When C7H10FN3O3S (P-1) is calculated with r2SCAN+rVV10, the gap slope with pressure is -74.8 meV/GPa, the calculated gap slope with log volume is 0.94 eV, the calculated least direct gap slope with log volume is 0.53 eV and the hydrostatic bulk modulus is 12.5 GPa.
We ran r²SCAN on Ru3V5 (Cmmm) and found that its elastic constant (C11) is 437 GPa, its elastic constant (C12) is 139 GPa, its elastic constant (C13) is 137 GPa, its elastic constant (C22) is 388 GPa, its elastic constant (C23) is 192 GPa and its elastic constant (C33) is 376 GPa.
We ran HSE06 + SOC on SrZnAsF (P4/nmm) and found that its undoped Seebeck coefficient with scattering by density of states (900 K) is -731 μV/K.
We ran PBEsol on ordered Mg0.5Zn0.25Hg0.25S (P-42m) and found that its hole mass (harmonic mean over directions) is 0.487 m_e, its shear modulus (Hill average) is 20.25 GPa, its Young's modulus (Hill average) is 54.85 GPa, its elastic constant C11 is 79.65 GPa and its elastic constant C12 is 56.41 GPa.
When C2FeSc (111) (P4/nmm) (outermost layer C, subsurface ScC) is calculated with r²SCAN, the outer atoms move out from slab middle (C) is -0.23 Å.
When AgCuTa (P4/nmm) is calculated with PBEsol (remark: without LO-TO splitting), the highest zone-center phonon is 211 cm-1.
When columbium (Fd-3m) is calculated with r²SCAN (remark: metallic, and in good metals electrons carry most of the heat), the electronic thermal conductivity by Wiedemann Franz at 300 K is 18 W/(m K), the bulk over shear modulus is 3.68, the longitudinal sound speed is 5.40 km/s, the transverse sound speed is 2.41 km/s, the mean sound speed is 2.72 km/s, the Debye temperature is 305 K and the minimum lattice thermal conductivity is 0.81 W/(m K). When Nb (Im-3m) is measured, the transverse speed of sound is 2092 m/s, or 2.092 km/s (293 K) and the Debye temperature is 276 K (calorimetric, low-temperature limit). When Nb (bcc, Im-3m) is measured, the longitudinal speed of sound is 5.033 km/s (polycrystal, textured, <110> along BD).
We ran r²SCAN on ordered TiPtGa0.5Al0.5 (P-6m2) and found that its mean Bader charge (Ti) is 1.36 e, its mean Bader charge (Pt) is -2.36 e, its mean Bader charge (Ga) is 0.26 e and its mean Bader charge (Al) is 1.74 e.